{"formula": "Sc6As2S(310) slab", "sg": "C2/m", "case": "outermost layer As, subsurface Sc", "xc": "DFT-r2SCAN", "tensile surface stress averaged over directions [N/m]": 1.1}
{"formula": "half-Heusler NdNiBi", "xc": "HISS", "density of states within about 0.2 eV of the Fermi level [states/eV per atom]": 1.449, "spin polarisation near the Fermi level [%]": 84.96, "largest spin moment on one atom [μB]": 3.390}
{"formula": "PdAuCu3", "sg": "C2/c", "case": "shear strain of +3% between the [010] and [100] directions", "xc": "DFT-HSE06", "density of states within about 0.2 eV of the Fermi level [states/eV per atom]": 0.227}
{"formula": "Ti2BiAs3", "sg": "Fmm2", "xc": "DFT-r2SCAN", "lattice constant a [Å]": 5.744, "lattice constant b [Å]": 8.999, "lattice constant c [Å]": 8.718, "density [g/cm³]": 7.805, "mean distance to the nearest neighbour [Å]": 2.662, "mean distance from As to its 5 nearest neighbours [Å]": 2.739}